First-principles data

Formula; Symmetry; Case; Functional; Remark; Result
BaMg2O3; Immm; electrons; HSE06+SOC; -; "largest ratio of power factor to scattering time at room temperature 4.1 ×10¹⁰ W/(m K² s); largest ratio of power factor to scattering time at 600 K 13 ×10¹⁰ W/(m K² s); largest ratio of power factor to scattering time at 900 K 25 ×10¹⁰ W/(m K² s)"
AlGeP; P3m1; holes; HSE06+SOC; -; "largest ratio of power factor to scattering time at room temperature 4.7 ×10¹⁰ W/(m K² s); largest ratio of power factor to scattering time at 600 K 14 ×10¹⁰ W/(m K² s); largest ratio of power factor to scattering time at 900 K 25 ×10¹⁰ W/(m K² s)"
ClGaTe; Pnnm, #58; mobile electrons; r2SCAN+SOC; -; "largest ratio of power factor to scattering time at room temperature 16 ×10¹⁰ W/(m K² s); largest ratio of power factor to scattering time at 600 K 41 ×10¹⁰ W/(m K² s); largest ratio of power factor to scattering time at 900 K 63 ×10¹⁰ W/(m K² s)"
SrLaScO4; Cmc21; holes; r2SCAN+SOC; -; (PF/τ)_max (300 K, abs(S) ≥ 100 μV/K) 9.6 ×10¹⁰ W/(m K² s)
As2Se2S; C2/m; electrons; HSE06+SOC; -; "largest ratio of power factor to scattering time at room temperature 5.6 ×10¹⁰ W/(m K² s); largest ratio of power factor to scattering time at 600 K 16 ×10¹⁰ W/(m K² s)"
tin(II) phosphite; Cc, #9; mobile electrons; HSE06+SOC; -; "largest ratio of power factor to scattering time at room temperature 17 ×10¹⁰ W/(m K² s); largest ratio of power factor to scattering time at 600 K 38 ×10¹⁰ W/(m K² s); largest ratio of power factor to scattering time at 900 K 54 ×10¹⁰ W/(m K² s)"
B3KO9Sr4; Ama2, #40; hole carriers; r2SCAN+SOC; The holes are so heavy that they may hop rather than move in bands, which the calculation assumes; "largest ratio of power factor to scattering time at room temperature 4.2 ×10¹⁰ W/(m K² s); largest ratio of power factor to scattering time at 600 K 3.5 ×10¹⁰ W/(m K² s); largest ratio of power factor to scattering time at 900 K 3.1 ×10¹⁰ W/(m K² s)"
ScSe2; C2/m, #12; hole carriers; r2SCAN+SOC; The undoped crystal's own electrons and holes change the coefficient by 10 μV/K or more up to 10¹⁸ per cm³ at 900 K, and the second set's often at heavier doping and lower temperature too. Those values hang on the gap, and on giving electrons and holes the same relaxation time. r2SCAN usually makes a gap too narrow. HSE06 gives these bands a gap of 1.90 eV; (PF/τ)_max (300 K, abs(S) ≥ 100 μV/K) 15 ×10¹⁰ W/(m K² s)
hafnium titanate; I41/a, #88; hole carriers; r2SCAN+SOC; -; "largest ratio of power factor to scattering time at room temperature 15 ×10¹⁰ W/(m K² s); largest ratio of power factor to scattering time at 600 K 36 ×10¹⁰ W/(m K² s); largest ratio of power factor to scattering time at 900 K 43 ×10¹⁰ W/(m K² s)"
Nb2O15P4; P21, #4; mobile electrons; HSE06+SOC; The electrons are so heavy that they may hop rather than move in bands, which the calculation assumes; "largest ratio of power factor to scattering time at room temperature 3.6 ×10¹⁰ W/(m K² s); largest ratio of power factor to scattering time at 600 K 3.2 ×10¹⁰ W/(m K² s); largest ratio of power factor to scattering time at 900 K 2.7 ×10¹⁰ W/(m K² s)"
ZnIn2Te4; P-42m; holes; r2SCAN+SOC; The undoped crystal's own electrons and holes change the coefficient by 10 μV/K or more up to 10¹⁸ per cm³ at 900 K, and the second set's often at heavier doping and lower temperature too. Those values hang on the gap, and on giving electrons and holes the same relaxation time. r2SCAN usually makes a gap too narrow. HSE06 gives these bands a gap of 1.23 eV; "(PF/τ)_max (300 K, abs(S) ≥ 100 μV/K) 5.3 ×10¹⁰ W/(m K² s); (PF/τ)_max (600 K, abs(S) ≥ 100 μV/K) 21 ×10¹⁰ W/(m K² s)"
Ag3TiF7; R3m; electrons; HSE06+SOC; -; "largest ratio of power factor to scattering time at room temperature 3.4 ×10¹⁰ W/(m K² s); largest ratio of power factor to scattering time at 600 K 9.2 ×10¹⁰ W/(m K² s); largest ratio of power factor to scattering time at 900 K 16 ×10¹⁰ W/(m K² s)"
CdHgTe2; I-42d, #122; mobile electrons; r2SCAN+SOC; The undoped crystal's own electrons and holes change the coefficient by 10 μV/K or more up to 10¹⁸ per cm³ at 600 K and up to 10¹⁸ at 900 K, and the second set's often at heavier doping and lower temperature too. Those values hang on the gap, and on giving electrons and holes the same relaxation time. r2SCAN usually makes a gap too narrow. HSE06 gives these bands a gap of 0.48 eV; "largest ratio of power factor to scattering time at room temperature 0.48 ×10¹⁰ W/(m K² s); largest ratio of power factor to scattering time at 600 K 1.8 ×10¹⁰ W/(m K² s); largest ratio of power factor to scattering time at 900 K 3.7 ×10¹⁰ W/(m K² s)"
BaH6IrNa; F-43m, #216; hole carriers; HSE06+SOC; The holes are so heavy that they may hop rather than move in bands, which the calculation assumes; "largest ratio of power factor to scattering time at room temperature 3.6 ×10¹⁰ W/(m K² s); largest ratio of power factor to scattering time at 600 K 2.1 ×10¹⁰ W/(m K² s); largest ratio of power factor to scattering time at 900 K 1.5 ×10¹⁰ W/(m K² s)"
cadmium hexafluorozirconate; Fm-3m, #225; hole carriers; HSE06+SOC; -; "largest ratio of power factor to scattering time at room temperature 56 ×10¹⁰ W/(m K² s); largest ratio of power factor to scattering time at 600 K 93 ×10¹⁰ W/(m K² s); largest ratio of power factor to scattering time at 900 K 110 ×10¹⁰ W/(m K² s)"
lithium tellurate; P4122, #91; hole carriers; r2SCAN+SOC; The holes are so heavy that they may hop rather than move in bands, which the calculation assumes; "largest ratio of power factor to scattering time at room temperature 7.8 ×10¹⁰ W/(m K² s); largest ratio of power factor to scattering time at 600 K 9.3 ×10¹⁰ W/(m K² s); largest ratio of power factor to scattering time at 900 K 9.0 ×10¹⁰ W/(m K² s)"